Computed values

1. HgNi3SbO8 [R-3m], start: HSE06: spin-polarised G0W0@HSE06 (with r²SCAN+U's spin-orbit coupling added) G0W0(HSE06) quasiparticle gap including SOC 1.69 eV, exchange splitting of the conduction band minimum from G0W0 on top of HSE06 including spin-orbit coupling 0.23 eV, E(lowest empty d) − E_CBM (G₀W₀/HSE06 + SOC) 0.00 eV